Simulation summary

[r2SCAN with HSE06 band edges] CdSiP2 [I-42d], P on Cd's site, in the growth that favours it most: formation energy with Fermi level at valence band top (charge +3) = 0.60 eV, formation energy with Fermi level at valence band top (charge +2) = 0.70 eV, formation energy with Fermi level at valence band top (charge +1) = 1.13 eV, formation energy with Fermi level at valence band top (charge 0) = 2.15 eV, formation energy with Fermi level at valence band top (charge -1) = 3.56 eV, formation energy with Fermi level at valence band top (charge -2) = 5.92 eV
[r2SCAN] HoSeO3Cl [#62] (remark: 4f levels left out): energy above hull = 0.0 meV/atom, density = 4.95 g/cm³